First-principles data

| compound | space group | functional | result |
|---|---|---|---|
| trigonal Ag2PdMg6 | P-3m1, trigonal | r²SCAN | minimum magnesium–palladium bond distance d_min 2.66 Å; minimum magnesium–silver bond distance d_min 2.79 Å |
| ScHf6N | C2/c | r²SCAN | minimum hafnium–nitrogen bond distance d_min 2.23 Å; minimum scandium–hafnium bond distance d_min 3.14 Å |
| monoclinic NpU2Na3N6 | C2/m, monoclinic | r²SCAN | minimum uranium–nitrogen bond distance d_min 2.24 Å; minimum neptunium–nitrogen bond distance d_min 2.27 Å; minimum sodium–nitrogen bond distance d_min 2.65 Å |
| TiIrPtAl | I-4m2 | r²SCAN | minimum iridium–aluminum bond distance d_min 2.70 Å; minimum titanium–iridium bond distance d_min 2.70 Å; minimum titanium–platinum bond distance d_min 2.70 Å |
| monoclinic Cr2W3V4 | C2/m, monoclinic | r²SCAN | minimum vanadium–chromium bond distance d_min 2.54 Å; minimum tungsten–chromium bond distance d_min 2.58 Å; minimum vanadium–tungsten bond distance d_min 2.62 Å |
| cubic CeKCs2Br6 | Fm-3m, cubic | r²SCAN+U | minimum cerium–bromine bond distance d_min 2.89 Å; minimum potassium–bromine bond distance d_min 3.11 Å; minimum cesium–bromine bond distance d_min 4.25 Å |
| cubic Co4ZnCu3O12 | Im-3, cubic | r²SCAN+U | minimum copper–oxygen bond distance d_min 1.83 Å; minimum cobalt–oxygen bond distance d_min 1.88 Å; minimum zinc–oxygen bond distance d_min 2.48 Å |
| cubic Al3RuHf | Pm-3m, cubic | r²SCAN | minimum ruthenium–aluminum bond distance d_min 2.59 Å; smallest aluminum–aluminum separation d_min 2.66 Å; minimum hafnium–aluminum bond distance d_min 2.85 Å |